| Crystal | Symmetry | Theory | Remark | Result |
|---|---|---|---|---|
| RbCl2 | I4/mmm | DFT-r2SCAN | - | volume of the unit cell 423.4 Å³; number of atoms in the cell 12 |
| MoSn2 | P6222 | DFT-PBE | - | unit cell volume (9 atoms) 183.3 Å³ |
| PbBr2 | Fm-3m, cubic | DFT-r2SCAN | - | unit cell volume (12 atoms) 400.2 Å³ |
| Cs3K2NaSb2 | P2/m, monoclinic | DFT-PBE | - | unit cell volume (16 atoms) 765.1 Å³; volume per atom 47.82 Å³ |
| HfZr5Al2N2 | Amm2, orthorhombic | DFT-PBEsol | - | unit cell volume 339.4 Å³; number of formula units Z 2 |
| HfMnSi | P-62m, hexagonal | DFT-r2SCAN | - | cell volume (9 atoms) 141.4 Å³ |
| SrZnIn3 | Fmm2, orthorhombic | DFT-HSE06 | - | volume of the unit cell 526.2 Å³; number of atoms in the cell 20 |
| Sr2PdS3 | Immm, orthorhombic | TPSS | - | unit cell volume (12 atoms) 289.3 Å³ |
| double perovskite Sr2NiWO6 | I4/m, tetragonal | PBE+U | - | cell volume 255.6 Å³; number of atoms in the cell 20 |
| CaMn2Sb2 | P-3m1, trigonal | PET-OMat-S (machine-learned potential) | not the ground state; doubtful: it relaxed to a cell whose proportions differ from the given one's by over 8% | cell volume (Z = 1) 133.7 Å³; volume per atom 26.74 Å³ |
| LiCuGa2S4 | Aem2, orthorhombic | PET-OMat-S (machine-learned potential) | - | unit cell volume 632.7 Å³; number of formula units Z 4; volume per atom 19.77 Å³ |
| LaRuP | P63/mmc | SCAN | - | cell volume V 122.9 Å³; number of atoms in the cell 6 |